DFT results

DFT-r2SCAN gives InAlF6 (P-31c) a mean net atomic charge of In from Bader analysis of 2.27 e, a mean net atomic charge of Al from Bader analysis of 2.65 e and a mean net atomic charge of F from Bader analysis of -0.82 e. DFT-r2SCAN gives Hf2In5 (P4/mbm, no. 127) a plasma frequency of 3.4 eV, a Fermi-surface rms of the electron group velocity of 0.49 ×10⁶ m/s, a DOS at E_F summed over both spin channels of 0.44 per eV per atom, an EPC constant λ of 0.28, a transport EPC parameter of 0.30 and an energy below which phonons contribute 50% of the transport coupling constant λ_tr of 13 meV. DFT-HSE06 gives a (010) slab of KNO2 (potassium nitrite) (P2_1/c, no. 14) (film 14.3 angstroms in thickness) a surface ionisation energy of 6.2 eV. DFT-r2SCAN gives Hf2Ir2La (100) (I4/mmm, no. 139) (film 8.9 angstroms in thickness) a surface energy per unit area of 1.8 J/m^2. r2SCAN+U predicts that a random alloy of Sr2Co0.5Ca0.5WO6 (P-1) has a theoretical density of 6.35 g cm⁻³ and a relative volume deviation from Vegard's law of 0.1 %. DFT-r2SCAN predicts that F6RhZn (R-3, no. 148) has a Bader volume averaged over Zn sites of 8.4 Å³, a Bader volume averaged over Rh sites of 10.4 Å³ and a Bader volume averaged over F sites of 13.2 Å³. r2SCAN+rVV10 gives SrCa2ZnSe4 (Cmcm) a ΔH_f of -1.9 eV atom⁻¹. HSE06+BSE gives SSe2Sr3 (P-3m1, no. 164) a refractive index at λ = 589 nm from the Bethe–Salpeter equation of 2.469. DFT-r2SCAN gives Pd5SnTi6 (Immm, no. 71) a plasma frequency ω_p of 3.39 eV, a √⟨v_F²⟩ of 2.82 ×10⁵ m/s, a λ × ρ_0 of 13.2 ×10⁻¹⁶ Ω m², a minimum plasma frequency of 3.20 eV, a maximum plasma frequency of 3.59 eV and a resistivity–mean free path product along the best axis of 12.8 ×10⁻¹⁶ Ω m². r2SCAN with HSE06 band edges gives the Al(Mg) defect in Mg6O8Sn (Fm-3m, no. 225) (remark: further charges may be stable; The perfect crystal gains by a distortion that a defect or a carrier set off in another calculation, so it is probably unstable at 0 K, and these numbers are for the undistorted form) a number of unpaired spins in charge state +1 of 0.00 and a number of unpaired spins in charge state 0 of 1. DFT-r2SCAN gives Ag8AuCa3 (R3m, no. 160) an imaginary part of the interband dielectric function at 0.5 eV of 107, an imaginary part of the interband dielectric function at 0.75 eV of 50, an imaginary part of the interband dielectric function at 1 eV of 29, an imaginary part of the interband dielectric function at 1.25 eV of 18, an imaginary part of the interband dielectric function at 1.5 eV of 10 and an imaginary part of the interband dielectric function at 2 eV of 6.6. DFT-PBEsol gives the (110) surface of RuIr5 (P4/mmm) (5.7 Å film) a WF of 5.4 eV. r2SCAN+rVV10 with dielectric-dependent hybrid r2SCAN band edges predicts that the cubic cadmium sulfide (110)/copper gallium telluride (110) heterointerface has a valence-band edge of CdS above that of CuGaTe2 of -1.96 eV. r2SCAN+rVV10 predicts that calcium zirconate (010) deposited on cobalt disilicide (110) (remark: carriers leaked into the film; this method missed its lab check) has a clamped-ion relative permittivity of the film in the thickness direction of 4.23. DFT-r2SCAN gives Fe2CuGe2 (Pmma) a modulus of rigidity of 73 GPa and an E-modulus of 181 GPa. DFT-r2SCAN gives ScMnSi (Pnma) (on the lattice of ScMnGe) a mean density of states in a window of roughly ±0.4 eV centred on E_F of 0.666 states/eV per atom and a largest single-site spin moment (m_max) of 3.279 Bohr magnetons. vdW-DF-cx predicts that Cd2SSe2Zn (Cmc2_1, no. 36) (+2.4% axial strain in the [100] direction) has an orientationally averaged effective hole mass (harmonic average) of 0.274 m_0. DFT-r2SCAN gives D03 LaMg3 (110) (remark: on (110), next to La) a H2 dissociation barrier relative to the adsorbed molecule at the r2SCAN level of 0.11 eV and a r2SCAN TS energy for H2 dissociation relative to the gas-phase molecule and clean surface of -0.11 eV. DFT-r2SCAN predicts that Cu7PSe6 (P213) has an average electron effective mass of 0.45 m_0. r2SCAN+U gives Ca3Fe2MnO8 (P2_1, no. 4) an electron DOS effective mass of 7.0 m_0, a conduction band effective density of states N_c at 300 K of 4.6e+20 per cm³, a ΔE to next CB (same spin) of 0.13 eV, an effective mass of holes of 1.5 m_0, a valence-band density-of-states effective mass of 2.0 m_0 and an effective density of states in the valence band at 300 K of 7.2e+19 per cm³. DFT-r2SCAN predicts that Y4MgAgAl2 (R-3m) has a 11 component of the elastic stiffness tensor in Voigt notation of 122 GPa, a 12 component of the elastic stiffness tensor in Voigt notation of 39.7 GPa, a 13 component of the elastic stiffness tensor in Voigt notation of 26.8 GPa, a 33 component of the elastic stiffness tensor in Voigt notation of 138 GPa, a 44 component of the elastic stiffness tensor in Voigt notation of 33.5 GPa and a 14 component of the elastic stiffness tensor in Voigt notation of -13.6 GPa. r2SCAN+rVV10 and r2SCAN predicts that demicheleite-(Br) (bismuth sulfobromide) (Pnma, no. 62) has a strongest IR peak position of 55 1/cm, a maximum IR mode intensity of 294 km/mol, a total infrared intensity of 935 km/mol and a frequency of the highest polar LO mode of 304 1/cm. DFT-r2SCAN gives GaSn (Pmmn) a shortest Ga–Sn distance of 2.93 Å. DFT-r2SCAN predicts that AsC2InNb4 (P-6m2, no. 187) has a Bader volume averaged over Nb sites of 13.5 Å³, a Bader volume averaged over In sites of 24.0 Å³, a Bader volume averaged over C sites of 11.8 Å³ and a Bader volume averaged over As sites of 19.6 Å³.